tetragonal YCu$_{2}$ScO$_{2}$Se$_{2}$ in P4mm was studied in DFT (r2SCAN), where its m$_{e}$* in the ab plane equals 2.8 m₀ and its effective mass of electrons along the crystallographic c axis equals 0.68 m₀. non-crystalline Ge$_{18}$Sb$_{20}$Se$_{62}$ (at.%) was studied in r2SCAN+rVV10 (remark: a learned potential made the glass), where its phonon heat capacity C$_{v}$(500 K) in the harmonic approximation equals 0.284 kJ/(kg K) and its phonon heat capacity C$_{v}$(600 K) in the harmonic approximation equals 0.285 kJ/(kg K). Within PBE0, the yttrium–zirconium complex ($\mathrm{Y_{Hf}}$–$\mathrm{Zr_{Hf}}$) in orthorhombic HfO$_{2}$ (hafnium oxide) in Pca2$_{1}$ is found to have a trap level E$_{t}$ − E$_{v}$ (+1/0) of 0.85 eV and a trap level E$_{t}$ − E$_{v}$ (0/−1) of 0.95 eV. tetragonal barium palladium gallium germanide Ba$_{2}$PdGa$_{3}$Ge$_{4}$ in P-4m2 was studied in DFT (r2SCAN), where its wavelength of the dip in reflectivity equals 510 nm and its reflectance at the local minimum of the reflection spectrum equals 49 %.